With PBEsol+DMFT, we obtain for monoclinic Al$_2$CoPt$_3$Pd$_3$ in No. 8 a largest long-lived d-shell local moment in the paramagnetic state of 1.888 μ_B and a largest instantaneous d-shell moment m$_{inst}$ of 1.996 μ_B.
With PBEsol+DMFT, we obtain for tetragonal PdLaSi in No. 109 (+0.75% uniaxial strain along [110]) a largest long-lived d-shell local moment in the paramagnetic state of 0.014 μ_B, a largest instantaneous d-shell moment m$_{inst}$ of 0.754 μ_B and a QP mass enhancement of 1.007.
Calculations on orthorhombic Pt$_2$Co$_3$Fe$_3$ in No. 69 (-2.25% biaxial strain in the (010) plane) with PBEsol+DMFT yield a largest long-lived d-shell local moment in the paramagnetic state of 2.191 μ_B and a largest instantaneous d-shell moment m$_{inst}$ of 2.587 μ_B.
With PBEsol+DMFT, we obtain for 1T-TiTe$_2$ in No. 164 (+1% uniaxial strain along [11-20], other dimensions held) a largest long-lived d-shell local moment in the paramagnetic state of 0.098 μ_B, a largest instantaneous d-shell moment m$_{inst}$ of 1.542 μ_B and a QP mass enhancement of 1.151.
Calculations on alpha-Ti in P63/mmc with PBEsol+DMFT yield a largest long-lived d-shell local moment in the paramagnetic state of 0.141 μ_B, a largest instantaneous d-shell moment m$_{inst}$ of 1.679 μ_B and a QP mass enhancement of 1.216.
Calculations on orthorhombic Co$_3$Si(001) surface in No. 63 (5.5 Å film) with PBEsol+DMFT yield a largest long-lived d-shell local moment in the paramagnetic state of 1.512 μ_B, a largest instantaneous d-shell moment m$_{inst}$ of 1.826 μ_B and a QP mass enhancement of 3.166.
With PBEsol+DMFT, we obtain for hexagonal NiPdLa$_2$Sb$_2$ in No. 187 a largest long-lived d-shell local moment in the paramagnetic state of 0.037 μ_B, a largest instantaneous d-shell moment m$_{inst}$ of 0.963 μ_B and a QP mass enhancement of 1.054.
Calculations on orthorhombic Co$_3$Fe$_2$Mn$_2$(100) surface in No. 44 (3.6 Å film) with PBEsol+DMFT yield a largest long-lived d-shell local moment in the paramagnetic state of 3.779 μ_B and a largest instantaneous d-shell moment m$_{inst}$ of 3.889 μ_B.